## HfZrO4 (Pc, no. 7), Sc_Hf-Al_Zr complex, an ordered alloy
DFT-HSE06 results
remark: the host may rearrange around Al_Zr–Sc_Hf(0); Al_Zr–Sc_Hf can rearrange into a lower defect
(0/-2) level relative to the valence band maximum: 1.50 eV
(0/-2) level's depth below the conduction band minimum: 4.08 eV

## AgCd2AlO4 (Pmn21)
DFT-HSE06 results
theoretical min. direct gap: 1.94 eV

## spinel CdMn2O4, at 600 K
r²SCAN+U results
median group velocity of heat-carrying phonons along the direction of highest thermal conductivity: 2.3 km/s
median relaxation time of heat-carrying phonons along the highest-κ direction: 3.3 ps

## TiFe6Ge6 (P6/mmm, no. 191)
DFT-r2SCAN results
ε″ (interband, 3 eV): 18
ε″ (interband, 5 eV): 13

## NbP4O12 (C2/c, no. 15), at 600 K
DFT-r2SCAN results
cubic-to-harmonic force ratio in percent at classical thermal displacements: 19

## SrTaRh2 (P4/mmm, no. 123)
DFT-r2SCAN results
unscreened Drude plasma frequency ħω_p: 3.95 eV
lowest principal unscreened plasma frequency: 2.84 eV
lowest bulk plasmon energy: 11.13 eV
opaque-surface solar absorptance α_sol: 46 %
visible transmittance T_vis at a film thickness of 10 nm: 25 %
hyperbolic bandwidth: 0.00 eV

## RbLiTlSe2 (C2/m, no. 12)
r²SCAN+rVV10 results
visible transmittance T_vis at a film thickness of 10 nm: 84 %
hyperbolic bandwidth: 1.66 eV
average imaginary part of the interband relative permittivity (800–2500 nm): 0.01

## ZnO (I4cm, no. 108), (110) facet, 4.5 Å film
HSE06+BSE results
lowest direct exciton binding energy: 1.379 eV
excitation energy of the lowest-lying bright excitonic state: 1.561 eV

## C7H11N3O2S (P-1)
r²SCAN+rVV10 results
electron m* at 3° relative to the a axis: 4.5 m₀
me* at 3° from the (010) plane normal: 36 m₀

## AgAuTeS3 (P21/m, no. 11), at 300 K
DFT-r2SCAN results
cubic-to-harmonic force ratio in percent at classical thermal displacements: 19
percentage of the inverse lifetime of heat-carrying phonons due to four-phonon collisions: 17
100 × κC/(κP + κC): 5

## CaF2(110) [Fm-3m]/La2Zr2O7(110) [Fd-3m] junction
r²SCAN+rVV10 with HSE06 band edges results
valence band offset Ev(CaF2) − Ev(La2Zr2O7): -2.39 eV
conduction band offset Ec(CaF2) − Ec(La2Zr2O7): 1.56 eV

## RbKAs2S4 (C2, no. 5)
r²SCAN+rVV10 results
first-neighbor distance r(As–S): 2.25 angstrom
first-neighbor distance r(K–S): 3.24 angstrom
first-neighbor distance r(Rb–S): 3.24 angstrom

## RbYTe2 (P63/mmc, no. 194), valence-band holes
r²SCAN with spin–orbit coupling results
Seebeck coefficient S at T = 600 K and doping concentration 1e+18 cm⁻³: 536 μV K⁻¹
Seebeck coefficient S at T = 600 K and doping concentration 1e+19 cm⁻³: 339 μV K⁻¹
Seebeck coefficient S at T = 600 K and doping concentration 1e+20 cm⁻³: 150 μV K⁻¹
Seebeck coefficient S at T = 600 K and doping concentration 1e+21 cm⁻³: 53 μV K⁻¹

## Mg4Ag15Ga (P4/mmm, no. 123)
DFT-r2SCAN results
first-neighbor distance r(Ag–Ag): 2.88 angstrom
first-neighbor distance r(Ag–Ga): 2.88 angstrom
first-neighbor distance r(Mg–Ag): 2.91 angstrom

## La3Rh4Al2 (C2/m, no. 12)
DFT-r2SCAN results
C11: 120 GPa
C12: 79.1 GPa
C13: 82.8 GPa
C22: 144 GPa
C23: 78.8 GPa
C33: 126 GPa

## Lu3B5O12 (Pmna)
DFT-HSE06 results
theoretical band gap: 7.17 eV